Calculated properties

compound, symmetry, system, theory, remark, result, experimental value
Zn2Sn2Sb3P, C2, holes, r²SCAN + SOC, "The undoped crystal's own electrons and holes change the coefficient by 10 μV/K or more up to 10¹⁹ per cm³ at 600 K and up to 10¹⁹ at 900 K, and the second set's often at heavier doping and lower temperature too. Those values, of which some even have their sign reversed, hang on the gap, and on giving electrons and holes the same relaxation time. r2SCAN usually makes a gap too narrow. HSE06 gives these bands a gap of 0.55 eV", maximum S²σ/τ at 300 K for abs(S) ≥ 100 μV/K 3.8 ×10¹⁰ W/(m K² s); maximum S²σ/τ at 600 K for abs(S) ≥ 100 μV/K 17 ×10¹⁰ W/(m K² s); maximum S²σ/τ at 900 K for abs(S) ≥ 100 μV/K 38 ×10¹⁰ W/(m K² s), -
Ca3N2, P-3m1, -, r2SCAN meta-GGA, -, density 2.87 g/cm³; decomposition energy ΔEd (compound minus competing phases) 87 meV/atom; cohesion energy 4.03 eV atom⁻¹, "Ca3N2 (β, pseudohexagonal): density = 2.67 g/cm³ (theoretical density)"
BaSrAsI, R3m, +1.6% (11-20) biaxial strain, vdW-DF2, -, ΔE vs. the undeformed cell 3.030 meV/atom; mean in-plane stress σ∥ (positive = tensile) 0.739 GPa, -
K2LiAsO4, C2/m, -, r2SCAN meta-GGA, -, electron density-of-states effective mass 0.51 m0; NC (300 K) 9.2e+18 per cm³; energy distance from the lowest conduction band to the next 1.52 eV; effective mass of holes 14 m0; hole DOS effective mass 11 m0; valence band effective density of states Nv at 300 K 9e+20 per cm³, -
Li5Cu2Ni3O10, P-1, -, r2SCAN meta-GGA, -, K0 135 GPa, -
CGe3, P-4m2, -, GGA-PBEsol, -, lowest ω_opt(Γ) (< 0 if imaginary) 95.49 1/cm, -
diamond cubic Si, Fd-3m, "Ru on Si's site, in the growth that favours it most", r²SCAN with HSE06 band edges, further charges may be stable, defect formation energy at the valence band maximum (q = 0) 2.64 eV; defect formation energy at the valence band maximum (q = -1) 3.81 eV; defect formation energy at the valence band maximum (q = -2) 5.37 eV, -
Na2Ga2GeS6, Fdd2, "neutral V_S (site 3 of 3), relative to the pure elements, supercell of 44 atoms", DFT-LDA, doubtful: it includes the strain energy of another functional's geometry, E_form 2.02 eV, -
MgSnN2, I-42d, V_N, DD-RSH-CAM, -, (+3/+2) CTL above the VBM 0.40 eV; (+3/+2) CTL below the CBM 2.17 eV; (+2/+1) CTL above the VBM 0.53 eV; (+2/+1) CTL below the CBM 2.04 eV; (+1/0) CTL above the VBM 2.55 eV; (+1/0) CTL below the CBM 0.03 eV, -
ZrNbC2, R-3m, single beryllium impurity atom, r2SCAN meta-GGA, -, C-site substitutional solution enthalpy of Be 2.25 eV; C-site substitutional solution enthalpy of Be at solute saturation 2.63 eV; volume change per Be atom substituting for C 4.7 Å^3, -
Sc2Ir5SiB2, P4/mbm, -, r²SCAN + SOC, "The undoped crystal's own electrons and holes change the coefficient by 10 μV/K or more up to 10²¹ per cm³ at 300 K, up to 10²¹ at 600 K and up to 10²¹ at 900 K, and the second set's often at heavier doping and lower temperature too. Those values, of which some even have their sign reversed, hang on the overlap, and on giving electrons and holes the same relaxation time. r2SCAN can close a real gap. HSE06 gives these bands no gap", 300 K intrinsic carrier concentration 4.6e+21 per cm³; 600 K intrinsic carrier concentration 4.6e+21 per cm³; 900 K intrinsic carrier concentration 4.6e+21 per cm³, -
ordered Mg0.5Zn0.5S0.75Te0.25, P3m1, -, MACE-MPA-0 (machine-learned potential), -, E_f -0.91 eV atom⁻¹, -
Mg3Pd4Sn2, P-3m1, -, r2SCAN meta-GGA, -, PDOS(EF) of palladium 4d orbitals per eV per atom of Pd 0.18; PDOS(EF) of tin 5s orbitals per eV per atom of Sn 0.061; PDOS(EF) of tin 5p orbitals per eV per atom of Sn 0.52, -
Na4CuAgP2, C2/m, -, r2SCAN meta-GGA, -, electron density-of-states effective mass 0.49 m0; NC (300 K) 8.5e+18 per cm³; energy distance from the lowest conduction band to the next 0.10 eV; effective mass of holes 0.73 m0; hole DOS effective mass 0.98 m0; valence band effective density of states Nv at 300 K 2.4e+19 per cm³, -
MgGeS3, C2/m, -, r²SCAN+rVV10, -, hull distance 88 meV/atom; cohesion energy 3.88 eV atom⁻¹; density 2.92 g/cm³, -
YNiCuZn, R3m, -, r2SCAN meta-GGA, -, E_f -0.31 eV atom⁻¹, -
Cs3Bi2Br9 perovskite, -, "H_i, Δμ at the growth limit of lowest defect ΔHf", r²SCAN+rVV10 with HSE06 band edges, further charges may be stable, formation energy ΔEf with the Fermi level at the center of the bandgap 1.78 eV, -
Rb11O5Br, C2/m, -, r²SCAN+rVV10, -, number of electrons in occupied 4p states per Rb atom 6.0; VBM-referenced center of mass of the occupied Rb 4p partial DOS -11.32 eV; number of electrons in occupied 2p states per O atom 5.4; VBM-referenced center of mass of the occupied O 2p partial DOS -0.45 eV; number of electrons in occupied 4p states per Br atom 5.7; VBM-referenced center of mass of the occupied Br 4p partial DOS -3.97 eV, -
Cu2UI8, C2/m, -, r²SCAN+rVV10, -, nearest-neighbour Cu–I distance 2.54 angstrom; nearest-neighbour U–I distance 2.99 angstrom, -
Lu2O2Te, P-3m1, -, HSE06 hybrid DFT, -, calculated smallest valence-to-conduction band gap at the same k-point 1.144 eV, -
Sr12Bi4PN3, Im-3m, -, r²SCAN+rVV10, -, nearest-neighbour Sr–N distance 2.50 angstrom; nearest-neighbour Sr–P distance 2.83 angstrom; nearest-neighbour Sr–Bi distance 3.77 angstrom, -
ordered Ba0.5Sr0.5Te, P4/mmm, -, vdW-DF-C09, -, K0 40 GPa, -
ZrS2, R-3m, "two-dimensional (2D) nanosheet, 5 monolayers", r²SCAN+D3(BJ), -, cleavage energy 0.34 J m-2, -
Th2TaVN6, P21/c, -, r2SCAN meta-GGA, -, average volume per atom 12.3 Å³/atom, -